{"compound": "calcium metagermanate wollastonite", "system": "oxygen vacancy, crystallographic site 2i, (x, y, z) = (0.26, 0.32, 0.27)", "method": "r2SCAN with HSE06 band edges", "remark": "further charges may be stable", "transition level ε(2+/0) measured from the VBM [eV]": 1.49, "transition level ε(2+/0) measured down from the CBM [eV]": 3.93}
{"compound": "orthorhombic AgAuTe2", "space_group": "Immm", "method": "r2SCAN+rVV10", "imaginary part of the dielectric constant due to interband transitions at 0.5 eV": 23, "imaginary part of the dielectric constant due to interband transitions at 0.75 eV": 16, "imaginary part of the dielectric constant due to interband transitions at 1 eV": 24, "imaginary part of the dielectric constant due to interband transitions at 1.25 eV": 19, "imaginary part of the dielectric constant due to interband transitions at 1.5 eV": 19, "imaginary part of the dielectric constant due to interband transitions at 2 eV": 14}